First-principles data

zirconium vanadium hydride ZrV2H3 (space group R-3m, #166), element: H; a learned potential, harmonic, at constant volume, on a structure that the potential relaxed and DFT didn't; harmonic heat capacity at 298 K by a learned potential: 75.6 J/(mol K)
PdTlPSe4 (space group P42/mnm, #136), element: Tl; a learned potential, harmonic, at constant volume, on a structure that the potential relaxed and DFT didn't; harmonic heat capacity at 298 K by a learned potential: 161.0 J/(mol K)